When V_Zn-V_Zn in zinc-blende ZnTe is calculated with HSE06 (remark: the host may rearrange around v_Zn–v_Zn(0); v_Zn–v_Zn can rearrange into a lower defect; shallow levels aren't counted), the highest stable q is 0 e.
When a vacancy of Cd next to a vacancy of Cd in zinc-blende CdTe (space group F-43m) is calculated with HSE06 (remark: v_Cd–v_Cd(0) can rearrange into a lower defect; the host may rearrange around v_Cd–v_Cd(0); v_Cd–v_Cd can rearrange into a lower defect; shallow levels aren't counted), the highest stable q is 0 e.
We ran HSE06 on Nb_Ti-V_Ti in rutile (TiO2) (remark: sensitive to the host's soft mode; the host may rearrange around Nb_Ti–v_Ti(+1); shallow levels aren't counted) and found that its highest stable q is 1 e.
When Be_Ga-F_i in wurtzite GaN is calculated with HSE06 (remark: Be_Ga–F_i(+1) can rearrange into a lower defect; Be_Ga–F_i can rearrange into a lower defect; shallow levels aren't counted), the highest stable q is 1 e.